We ran r²SCAN+rVV10 on monoclinic Li1 Na2 Se6 Y3 (No. 12) and found that its electrons per atom (filled shells, Y 4d) is 1.8, its electrons per atom (filled shells, Se 4p) is 4.9 and its band centre from the valence band top (filled shells, Se 4p) is -1.70 eV. We ran PET-MAD-S 1.6 (machine-learned potential) on Cs4Na4PoTe3 (I4mm) and found that its volume is 40.6 Å³ per atom. We ran r²SCAN with spin–orbit coupling on triclinic C25H24AgN8O3P (No. 1) and found that its valence spin splitting is 2 meV and its conduction spin splitting is 0.00 meV. When trigonal Bi1 O6 Sc1 Te1 (No. 163) (temperature: 300 K) is calculated with r²SCAN, the frequency below which heat is carried in 100 nm grains (50%) is 76 cm-1 and the frequency below which heat is carried in 100 nm grains (90%) is 350 cm-1. We ran r²SCAN+U on orthorhombic Ba1 In8 Ni2 O15 (No. 36) and found that its distance to the next valence band of its spin is 0.00 eV. We ran r²SCAN on monoclinic Mg6 Zn5 (No. 12) and found that its resistivity times mean free path along worst axis is 13.5 ×10⁻¹⁶ Ω m². When a platinum-on-indium substitution (Pt_In) in melt-quenched amorphous InGaZnO4 is calculated with HSE06 (remark: this method missed its lab check; a learned potential made the glass; often inside a band), the standard deviation over sites of the vertical level above valence band (charge 0 to -1) is 0.40 eV. When hexagonal Ga1 Ni6 Pt1 (No. 187) is calculated with r²SCAN, the site moments (Pt) is 0.34 μB. When fcc Nd is calculated with r²SCAN, the nearest neighbours (Nd–Nd) is 3.69 Å. When Cs2CmBr6 (P-3m1) is calculated with r²SCAN+rVV10, the formation energy with spin-orbit coupling is -1.812 eV/atom and the states at Fermi level with spin-orbit coupling is 0.61 per eV per atom. We ran r²SCAN on LiInZrS4 (Imma) and found that its calculated least direct gap is 1.63 eV. We ran r²SCAN+rVV10 on the body-centered tetragonal In(110)/orthorhombic BaPd(010) interface and found that its work of separation is 1.36 J/m², its shortest distance across is 2.70 Å and its contact potential is 1.91 eV. We ran r²SCAN on rhombohedral Cu3 S3 Sc1 (No. 148) (temperature: 300 K) and found that its cubic forces at classical thermal displacements percent of harmonic is 26, its four phonon percent of heat carrying phonons scattering is 17 and its tunnelling percent of conductivity is 22. When Be on Ga's site next to a vacancy of In in CuAu-I ordered InGaAs2 (P-4m2) (an ordered alloy) is calculated with HSE06 (remark: Be_Ga–v_In(0) can rearrange into a lower defect; the host may rearrange around Be_Ga–v_In(0); Be_Ga–v_In can rearrange into a lower defect; v_In can rearrange into a lower defect), the binding energy (positive if they attract) (Fermi level at the valence band's top) is 0.93 eV, the binding energy (positive if they attract) (Fermi level at mid-gap) is 0.37 eV and the binding energy (positive if they attract) (between neutral defects) is 0.93 eV. We ran HSE06 on rhombohedral Mo2 Nb3 Ta2 (No. 166) and found that its volume is 17.1 Å³ per atom. When orthorhombic Cu1 O3 Sr2 (No. 71) is calculated with PBEsol+DMFT at 600 K, the magnetic ions' share of the states at the poorer edge of the gap by DMFT, taken as 0 if there is no gap or a wide band sets it is 48 %. We ran r²SCAN on rhombohedral Cs2 F12 Ga3 Tl1 (No. 166) and found that its mean Bader charge (Cs) is 0.95 e, its mean Bader charge (Tl) is 0.90 e, its mean Bader charge (Ga) is 2.20 e and its mean Bader charge (F) is -0.78 e. When CaLaAgS3 (Pnma) is calculated with r²SCAN, the field gradient Vzz (La) is 4.67 ×10²¹ V/m², the field gradient's asymmetry (La) is 0.87, the quadrupole coupling size (La) is 23.2 MHz and the highest NQR line (La) is 4.57 MHz. When Ta2W2O11 (C2) is calculated with r²SCAN (remark: has imaginary modes; without LO-TO splitting), the top optical phonon is 1012 cm⁻¹. We ran r²SCAN on the (101) surface of tetragonal Cu2 La1 Si2 (No. 139) (La-terminated, with Cu beneath and, on the other side, Cu-terminated, with Si beneath) and found that its mean surface energy is 1.57 J/m² and its mean tensile surface stress averaged over directions is 1.1 N/m. When monoclinic Cd1 Cs2 Np3 S8 (No. 8) is calculated with r²SCAN+rVV10, the field gradient Vzz (Cd) is -6.69 ×10²¹ V/m² and the field gradient's asymmetry (Cd) is 0.94. We ran r²SCAN+rVV10 on the fcc Pb(100)/cubic ZnS(110) interface, coincidence cell 2 and found that its shortest distance across is 2.88 Å and its interface dipole is -0.887 eV. When the (02-21) surface of BaGe7P12 (R-3) (ending in half a plane of Ge over P, from the bulk band edges) is calculated with HSE06, the surface electron affinity is 3.55 eV. When tetragonal Mo1 Nb2 Si2 (No. 127) is calculated with PET-MAD-S 1.6 (machine-learned potential), the bulk modulus is 184 GPa. We ran r²SCAN on marcasite-type NiSb2 and found that its reflectance (450 nm) is 63 %, its reflectance (550 nm) is 64 %, its reflectance (633 nm) is 62 % and its reflectance (650 nm) is 62 %. When tetragonal Nb2 Ru3 (No. 139) is calculated with r²SCAN, the density of states within about 0.4 eV of the Fermi level is 0.650 states/eV per atom and the highest zone-centre vibration of the computed cell is 262.3 cm⁻¹. When the NiAl/In2AsP(001) metal-semiconductor junction is calculated with r²SCAN with HSE06 band edges (remark: this method failed a lab check: a barrier's change between two contacts on one III–V crystal; this method failed a lab check: a barrier's change between two nitrides or other such compounds on Si or Ge), the electron barrier is -0.08 eV and the hole barrier is 0.83 eV. We ran HSE06 on orthorhombic Ni1 O5 Ra1 Y2 (No. 71) and found that its calculated least direct gap is 4.14 eV and its calculated band gap with spin-orbit coupling is 3.96 eV. When Ga4BPAs4 (Imm2) is calculated with HSE06, the calculated band gap is 0.96 eV. We ran r²SCAN on tetragonal Ga1 Ni1 S2 (No. 115) and found that its elastic constant (C11) is 153 GPa, its elastic constant (C12) is 37.6 GPa, its elastic constant (C13) is 72.2 GPa, its elastic constant (C33) is 137 GPa, its elastic constant (C44) is 47.7 GPa and its elastic constant (C66) is 20.1 GPa. When the monoclinic Te2O5(100)/α-Mg3Sb2(0001) heterojunction, coincidence cell 2 is calculated with r²SCAN+rVV10 with HSE06 band edges, the valence offset (film less substrate) is -3.16 eV and the conduction offset (film less substrate) is -0.344 eV. We ran HSE06 on orthorhombic As2 Cs1 Li4 Rb1 (No. 25) and found that its calculated least direct gap is 1.30 eV and its calculated band gap with spin-orbit coupling is 1.29 eV.